First-principles data

We ran r2SCAN with the coupling to phonons on La3Al2 (Imm2) (spin-orbit: if heavy) and found that its linear specific heat coefficient γ<sub>el</sub> (r2SCAN, incl. any SOC correction) is 10.33 mJ/(mol K²).

We ran HSE on AlAsO<sub>3</sub> (Pnma) (temperature: 300) and found that its lattice part of the thermal conductivity parallel to c at room temperature (Boltzmann transport theory, HSE06 hybrid DFT) is 4.49 W/(m K).

We ran rVV10 on RePd12 (Im-3) and found that its N(E) within ~0.4 eV of E<sub>F</sub> is 1.195 states/eV per atom.

When KAu2AsS4 (I222) is calculated with r2SCAN+rVV10, the electron occupation of the 4p subshell per arsenic atom is 2.7, the electron occupation of the 3p subshell per sulfur atom is 4.6 and the barycentre of the filled part of the S 3p band referenced to the valence band edge E<sub>v</sub> is -3.43 eV.

We ran HSE06 + SOC on the GaAs/Ga<sub>0.875</sub>Al<sub>0.125</sub>As heterojunction grown on GaAs(110) and found that its electron barrier from GaAs into Ga0.875Al0.125As is 0.063 eV, its hole barrier from GaAs into Ga0.875Al0.125As is 0.073 eV, its calculated E<sub>g</sub>(GaAs) is 1.304 eV and its calculated E<sub>g</sub>(Ga0.875Al0.125As) is 1.441 eV.

When Ge<sub>Sn</sub> in SnGe<sub>3</sub>O<sub>8</sub> (Immm) is calculated with DD-RSH-CAM, the emission FWHM at room temperature for electron capture in charge state +1 is 0.78 eV.

When Y3Pd2Si3 (Cmcm) is calculated with r²SCAN, the shear modulus G is 61.9 GPa, the E-modulus is 155 GPa, the transverse contraction ratio is 0.25, the ρ<sub>calc</sub> is 5.96 g/cm³, the bulk modulus of elasticity is 102 GPa and the universal anisotropy is 0.12.

In the lab, AlSb (phase not stated) shows a band gap of 1.6 eV (indirect, conduction minimum near X). We ran DD-RSH-CAM with spin-orbit coupling on wurtzite AlSb and found that its calculated VBM–CBM gap is 1.47 eV.

When Ta<sub>3</sub>VC<sub>2</sub>As<sub>2</sub> (P3m1) is calculated with r²SCAN, the principal EFG component V<sub>zz</sub> at the V site is 1.09 ×10²¹ V/m², the V quadrupolar asymmetry parameter η<sub>Q</sub> is 0.00, the V quadrupolar coupling constant C<sub>Q</sub> (absolute value) is 1.37 MHz and the position of the highest-frequency peak in the vanadium NQR spectrum is 0.295 MHz.

When Y<sub>5</sub>Se<sub>2</sub>S<sub>5</sub> (C2/m) is calculated with r²SCAN, the mean Bader charge on yttrium atoms is 1.96 e, the mean Bader charge on selenium atoms is -1.31 e and the mean Bader charge on sulfur atoms is -1.44 e.

When K<sub>2</sub>Ti<sub>5</sub>Se<sub>8</sub> (Pm) (double counting: fixed, bands: r2scan, kelvin: 600) is calculated with r2SCAN+DMFT at 600 K with a fixed double counting, the minimum of the magnetic-ion character at the VBM and at the CBM (DMFT, 0 if gapless or if the gap is set by a wide band) is 0.00 %.

We ran r²SCAN on a-Co-Sc-B (12 at.% Sc and 7 at.% B, balance Co) (remark: a learned potential made the glass) and found that its density d is 7.59 g/cm³.